First-principles data

Crystal & Space group & Method & Result \\
\hline
Sr2TiPtO6 & I4/m, #87 & MACE-MPA-0 (machine-learned potential) & unit-cell volume 251.1 Å³; number of atoms in the cell 20 \\
TlTaO3 & Fd-3m & HSE06 hybrid DFT & volume of the unit cell 1212 Å³; number of formula units Z 16 \\
Lu2CuAl & P4/mmm, #123 & r2SCAN meta-GGA & unit cell volume (Z = 1) 82.08 Å³ \\
MgRhCu2 & P4/mmm, #123 & HSE06 hybrid DFT & unit-cell volume 53.98 Å³; number of formula units Z 1; volume per atom 13.50 Å³ \\
LiYGeO4 & Pnma, #62 & HSE06 hybrid DFT & volume of the conventional unit cell (Z = 4) 356.4 Å³ \\
low-pressure magnesium boron nitride & - & vdW-DF2 & unit cell volume 179.9 Å³; number of atoms in the cell 14 \\
InBNP & R3m, #160 & PET-MAD-S 1.6 (machine-learned potential) & cell volume V (hexagonal axes, 12 atoms) 166.0 Å³ \\
C8H20Cu2I2N4S4 & P-1, #2 & r²SCAN+rVV10 & unit-cell volume (40 atoms) 480.6 Å³; volume per atom 12.02 Å³ \\
Ca2TiSnO6 & P4/mmm, #123 & GGA-PBEsol & volume of the conventional unit cell 122.0 Å³; number of formula units Z 1 \\
Zn2AsI & R3m, #160 & PBE+D3(BJ) & unit-cell volume (hexagonal axes) 323.2 Å³; number of atoms in the cell 12 \\
RuCO3 & R-3c & HSE06+D3 & unit-cell volume (hexagonal axes) 275.4 Å³; number of atoms in the cell 30 \\
(CPSF6)(C2PF6)(C2SF6)14 & Pm, #6 & r²SCAN+rVV10 & cell volume V 1872 Å³; number of atoms in the cell 144 \\
alpha-tin & Fd-3m, #227 & r2SCAN meta-GGA & cell volume (8 atoms) 283.3 Å³ \\
AgAsS & Pnma & r²SCAN+rVV10 & conventional cell volume (Z = 4) 275.5 Å³; volume per atom 22.96 Å³ \\
Cu2BeSiS4 & I-42m, #121 & r2SCAN meta-GGA & unit cell volume 265.4 Å³; number of formula units Z 2; volume per atom 16.59 Å³ \\
copper gallium oxide & P4mm, #99 & PBE+D3(BJ) & conventional cell volume 49.28 Å³; number of formula units Z 1 \\
InTe & P63/mmc & PET-OMat-S+D3(BJ) (machine-learned potential) & unit cell volume 283.4 Å³; number of atoms in the cell 8 \\
PdCu2Cd2 & R-3m, #166 & GGA-PBEsol & unit-cell volume (hexagonal axes) 228.5 Å³; number of formula units Z 3; volume per atom 15.23 Å³ \\
Hf3TiNb2N6 & C2/m, #12 & GGA-PBE & unit cell volume (24 atoms) 266.6 Å³ \\
NiCrBr4 & Pc, #7 & r²SCAN+U+rVV10 & unit cell volume (12 atoms) 298.7 Å³ \\
Ho2ScRu2Si3 & Cmcm, #63 & r2SCAN meta-GGA & cell volume V (32 atoms) 584.6 Å³ \\
Ga2BAlN3As & Pm & MACE-MPA-0 (machine-learned potential) & cell volume V (8 atoms) 98.81 Å³ \\
Rb2Na4Ag2SO3 & Pm, #6 & r2SCAN meta-GGA & conventional cell volume (Z = 1) 256.9 Å³ \\
LiMoSe2 & F-43m & r2SCAN meta-GGA & unit cell volume (64 atoms) 1122 Å³ \\
Sc2OsRh & Fm-3m, #225 & r2SCAN meta-GGA & cell volume V (16 atoms) 263.2 Å³ \\
CdHg2Zn2Te5 & R3m, #160 & r2SCAN meta-GGA & unit cell volume (hexagonal axes) 978.6 Å³; number of formula units Z 3 \\
AgBeAsO4 & R-3m, #166 & r²SCAN+rVV10 & unit cell volume (hexagonal axes) 538.4 Å³; number of formula units Z 6 \\
Fe2OCl4 & Pnnm & r²SCAN+U+rVV10 & unit cell volume (14 atoms) 318.5 Å³ \\
CsTlPdF6 & Imma, #74 & r2SCAN meta-GGA & unit cell volume (Z = 4) 673.2 Å³ \\
SrLaCu2As2 & P-3m1, #164 & PET-MAD-S 1.6 (machine-learned potential) & conventional cell volume (Z = 1) 131.2 Å³ \\
BaCa3Sb2O & I4mm, #107 & GGA-PBEsol & unit cell volume 385.1 Å³; number of atoms in the cell 14; volume per atom 27.51 Å³ \\
dinickel boride & I4/mcm, #140 & SevenNet-0 (machine-learned potential) & conventional cell volume 105.3 Å³; number of formula units Z 4 \\